{"compound": "monoclinic InNi₂S₃", "space_group": "Pc, monoclinic", "method": "DFT-r2SCAN", "mean atomic volume [A^3/atom]": 19.2}
{"compound": "Mg4SSeTe2", "space_group": "Amm2", "method": "DFT-r2SCAN", "softest optical mode frequency at q = 0 (negative if unstable) [cm^-1]": 42.98}
{"compound": "monoclinic Se₄Te", "space_group": "Cc, monoclinic", "method": "DFT-HSE06", "calculated electronic band gap of a single layer [eV]": 1.36}
{"compound": "LiAg5Cl8", "space_group": "I-4", "method": "DFT-r2SCAN", "orbital-resolved DOS at EF for Ag 4d (eV⁻¹ per Ag atom)": 0.73, "orbital-resolved DOS at EF for Cl 3p (eV⁻¹ per Cl atom)": 0.62}
{"compound": "monoclinic MnNa₂O₆Ru", "space_group": "P2₁/c, monoclinic", "method": "r2SCAN+U", "magnetic moment [μ_B/atom]": 0.11}
{"compound": "tetragonal Br₂Cl₄Cs₂Mn", "space_group": "I4/mmm, tetragonal", "method": "r2SCAN+U+rVV10", "EFG Vzz (Cl) [×10²¹ V/m²]": 19.3, "EFG asymmetry (Cl)": 0.01, "magnitude of CQ(Cl) [MHz]": 38.0, "highest nuclear quadrupole resonance frequency of chlorine [MHz]": 19.0}
{"compound": "monoclinic La₃Pd₃Si", "space_group": "C2/m, monoclinic", "method": "DFT-r2SCAN", "mean atomic volume [A^3/atom]": 24.1}
{"compound": "tetragonal Rh₃Sb", "space_group": "I4/mmm, tetragonal", "method": "DFT-HSE06", "mean atomic volume [A^3/atom]": 14.9}
{"compound": "cubic Al₄Cu₄Sr₃", "space_group": "I4̄3m, cubic", "method": "DFT-r2SCAN", "CIE 1976 lightness": 81, "a*": -2, "CIELAB yellow-blue coordinate b*": 5, "colour coordinate C* (CIELAB)": 6}
{"compound": "(100)-oriented tetragonal F₂O₃Sr₂Ti surface", "space_group": "P4/nmm, tetragonal", "system": "7.5-Å-thick slab", "method": "DFT-HSE06", "calculated direct gap Eg,dir [eV]": 5.061}
{"compound": "huntite-type B₄Cr₃O₁₂Tb", "method": "r2SCAN+U", "nearest-neighbour B–O distance [Å]": 1.37, "nearest-neighbour Cr–O distance [Å]": 1.96, "nearest-neighbour Tb–O distance [Å]": 2.34}
{"compound": "tetragonal S₃Sr", "space_group": "P4̄2₁m, tetragonal", "method": "DFT-r2SCAN", "Kurtz–Perry effective second-harmonic generation coefficient dKP [pm/V]": 2.10, "maximum second-order NLO coefficient d for co-polarized fundamental and SH waves [pm/V]": 2.86, "Miller's rule coefficient Δ [pm/V]": 0.020}
{"compound": "cubic perovskite AlGdO₃", "experiment": "AlGdO3 (perovskite structure, Pnma): longitudinal speed of sound 6.75 km/s (polycrystal), transverse speed of sound 4.01 km/s (polycrystal)", "method": "DFT-r2SCAN", "Pugh's ductility index (B/G)": 1.45, "vl [km s⁻¹]": 7.49, "transverse sound velocity [km s⁻¹]": 4.49, "vm [km s⁻¹]": 4.97, "ΘD [K]": 683, "minimal lattice thermal conductivity (k_min) [W m-1 K-1]": 2.0}
{"compound": "chalcopyrite AgAlSe₂", "method": "DFT-r2SCAN", "dE_g/dT at 300 K [meV/K]": -0.32, "band gap ZPR [meV]": -89, "total bandgap shift (zero-point + thermal) at 300 K [meV]": -143, "Eg(300 K) − Eg(0 K) [meV]": -54, "mean ε∞": 6.10}
{"compound": "orthorhombic N₂OSrW", "space_group": "Pmc2₁, orthorhombic", "method": "DFT-r2SCAN", "hole mass along the a-axis [m_0]": 1.0, "mh* along c [m_0]": 1.5, "b-axis hole effective mass [m_0]": 1.5}
{"compound": "trigonal SSb₃Te₂", "space_group": "P3̄m1, trigonal", "method": "r2SCAN+rVV10", "shear modulus [GPa]": 20, "Young's modulus [GPa]": 49}
{"compound": "RbHoO₂(101̄4)/orthorhombic CsPbBr₃(010) heterojunction", "method": "r2SCAN+rVV10 with HSE06 band edges", "remark": "4f levels left out", "valence band offset ΔEv (positive if lower in CsPbBr₃) [eV]": -0.854, "conduction band offset ΔEc (positive if lower in CsPbBr₃) [eV]": 2.54}
{"compound": "YAlO3", "space_group": "Pnma", "system": "at 9 GPa", "method": "DFT-PBEsol", "remark": "without LO-TO splitting", "highest phonon wavenumber at q = 0 (without LO–TO splitting) [cm^-1]": 763}
{"compound": "Fe2Ni5Pd5", "space_group": "C2/m", "method": "DFT-r2SCAN", "Fe atomic magnetic moment μ(Fe) [μ_B]": 3.33}
{"compound": "tetragonal AgAlHg₂S₄", "space_group": "I4̄2m, tetragonal", "system": "n-type carriers", "method": "r2SCAN+SOC", "remark": "The undoped crystal's own electrons and holes change the coefficient by 10 μV/K or more up to 10¹⁸ per cm³ at 900 K, and the second set's often at heavier doping and lower temperature too. Those values hang on the gap, and on giving electrons and holes the same relaxation time. r2SCAN usually makes a gap too narrow. HSE06 gives these bands a gap of 1.55 eV", "Seebeck coefficient α for a doping density of 1e+18/cm³ at 600 K [μV/K]": -341, "Seebeck coefficient α for a doping density of 1e+19/cm³ at 600 K [μV/K]": -161, "Seebeck coefficient α for a doping density of 1e+20/cm³ at 600 K [μV/K]": -53}
{"compound": "tetragonal Fe₃MnV₄", "space_group": "P4̄m2, tetragonal", "method": "DFT-r2SCAN", "largest atomic magnetic moment [μ_B]": 2.88, "volume magnetization μ0M [T]": 0.82, "abs(P(EF)) [%]": 31, "energetic preference for ferromagnetism over the lowest-lying alternative ordering [meV per magnetic atom]": 39}
{"compound": "triclinic NaO₉P₃Sr", "space_group": "P1̄, triclinic", "method": "DFT-r2SCAN", "Fröhlich coupling constant α for electrons": 2.74, "e⁻ polaron binding energy [meV]": 170, "polaron effective mass m*p (electron) [m_0]": 0.90, "valence-band Fröhlich constant": 9.58, "mean polar LO phonon energy [meV]": 60}
{"compound": "monoclinic Mg₅O₆Zn", "space_group": "C2/m, monoclinic", "system": "n-type carriers", "method": "r2SCAN+SOC", "maximum PF/τ at 300 K [×10¹⁰ W/(m K² s)]": 2.5, "maximum PF/τ at 600 K [×10¹⁰ W/(m K² s)]": 6.8, "maximum PF/τ at 900 K [×10¹⁰ W/(m K² s)]": 12}
{"compound": "diamond cubic Si", "system": "Ru_Si center, growth conditions giving the lowest defect formation energy", "method": "r2SCAN with HSE06 band edges", "remark": "further charges may be stable", "charge-state 0 formation energy (EF at the VB maximum) [eV]": 2.64, "charge-state -1 formation energy (EF at the VB maximum) [eV]": 3.81, "charge-state -2 formation energy (EF at the VB maximum) [eV]": 5.37}